Computed values

When lutetium tellurate (space group #136) is calculated with r2SCAN with independent particles and HSE06's gap, where absorption reaches 1 per μm (remark: 0.32 eV above the gap), the photon energy at which the absorption coefficient reaches 1 μm⁻¹ is 4.92 eV.
When MnB2O4 (space group P21/c) (gap: HSE06, wavelength: 589, thickness: 500) is calculated with r2SCAN+U with independent particles and HSE06's gap, where absorption reaches 1 per μm, the photon energy at which the absorption coefficient reaches 1 μm⁻¹ is 6.28 eV.